DFT results

compound & space group & theory & result \\
\hline
monoclinic Na₂YScO₄ & P2/m & DFT-r2SCAN & mean Bader charge (Na) 0.86 e; mean Bader charge (Y) 2.14 e; mean Bader charge (Sc) 2.06 e; mean Bader charge (O) -1.48 e \\
tetragonal CrMn₂FeN & P4/mmm & DFT-r2SCAN & log moment slope with log volume 0.72 \\
maricite NaFePO₄ & - & r2SCAN+U & mean spins with what they induce (Fe) 4 μB \\
In3AlNAs3 & P3m1 & vdW-DF & calculated band gap 0.00 eV \\